Simulation summary

Ru4Rh2NiAl7 (space group C2/m)
functional: PET-OMat-S (machine-learned potential)
unit-cell volume (28 atoms): 372.1 Å³

PbMg₂AsBr₃ (space group P4/mmm)
functional: DFT-LDA
unit-cell volume (7 atoms): 183.4 Å³